First-principles data

With r2SCAN+rVV10, we obtain for In(SeO3)(OH) in P-1 a net magnetic moment of 0.00 μB/formula unit.

With r2SCAN+rVV10, we obtain for BeSnP2 in I-42d a net magnetic moment of 0.00 μB/formula unit.

With GGA-PBEsol, we obtain for MgZr2O5 in Cmcm a net magnetic moment of 0.00 μB/formula unit.

Calculations on Ba2VS4 in I4/mmm with HSE yield a net magnetic moment of 1.00 μB/formula unit.

With r2SCAN+rVV10, we obtain for Ba2LaRuO6 in R-3 (remark: not the ground state) a net magnetic moment of 3.0 μB/formula unit.

Calculations on Ca3Sn2O7 in Cmc21 with HSE yield a net magnetic moment of 0.00 μB/formula unit.

With r2SCAN+rVV10, we obtain for ScInS3 in Fddd a net magnetic moment of 0.00 μB/formula unit.

Calculations on RbGa7 in R-3m with r²SCAN yield a net magnetic moment of 0.00 μB/formula unit.